Computed values

[DFT-r2SCAN] Y2SrSi3O10 (P-1): rms atomic displacement of strontium per Cartesian direction at 298 K = 0.087 Å, rms atomic displacement of yttrium per Cartesian direction at 298 K = 0.072 Å, rms atomic displacement of silicon per Cartesian direction at 298 K = 0.067 Å, rms atomic displacement of oxygen per Cartesian direction at 298 K = 0.090 Å
[r2SCAN+rVV10] Sn2SiS4 (P21/c): rms atomic displacement of tin per Cartesian direction at 298 K = 0.156 Å, rms atomic displacement of silicon per Cartesian direction at 298 K = 0.114 Å, rms atomic displacement of sulfur per Cartesian direction at 298 K = 0.131 Å
[DFT-r2SCAN] beta-NaFeO2-type GaLiS2: rms atomic displacement of lithium per Cartesian direction at 298 K = 0.139 Å, rms atomic displacement of gallium per Cartesian direction at 298 K = 0.098 Å, rms atomic displacement of sulfur per Cartesian direction at 298 K = 0.104 Å
[r2SCAN+rVV10] Eu3As2S8 (R-3c): rms atomic displacement of europium per Cartesian direction at 298 K = 0.135 Å, rms atomic displacement of arsenic per Cartesian direction at 298 K = 0.125 Å, rms atomic displacement of sulfur per Cartesian direction at 298 K = 0.142 Å